Al2IrO6 (P321) | r²SCAN | unit cell volume 254.6 Å³ | number of atoms in the cell 27 | volume per atom 9.430 Å³
Pb2CdS2Se (P-3m1, no. 164) | HSE06 | cell volume 151.2 Å³ | number of atoms in the cell 6
RbCuSbCl6 (P1, no. 1) | r2SCAN+U+rVV10 | volume of the unit cell 238.3 Å³ | number of atoms in the cell 9 | volume per atom 26.48 Å³
Mn2P (P-62m, no. 189) | PET-OMat-S (machine-learned potential) | unit-cell volume 104.2 Å³ | number of formula units Z 3
Ba2Cd4InSi3 (P-4m2, no. 115) | PBEsol | cell volume V 242.5 Å³ | number of atoms in the cell 10
TiFeRh2 (Fm-3m, no. 225) | r²SCAN | unit-cell volume (16 atoms) 222.9 Å³
MnVBi2Br2 (Pm) | LDA (remark: not the ground state) | cell volume (6 atoms) 143.9 Å³ | volume per atom 23.98 Å³
Hf2Ge (I4/mcm, no. 140) | optB88-vdW | cell volume (Z = 4) 235.4 Å³
Ag7Au2 (P-31m) | r²SCAN | conventional cell volume 155.9 Å³ | number of formula units Z 1
AgCuHgSiSe4 (I-4, no. 82) | r2SCAN+D3(BJ)-ATM | unit-cell volume 380.4 Å³ | number of atoms in the cell 16
Sb (P4/mmm, no. 123) | HSE06 | volume of the unit cell 28.84 Å³ | number of atoms in the cell 1
In2S3 (I41md, no. 109) | LDA | unit cell volume 568.5 Å³ | number of formula units Z 4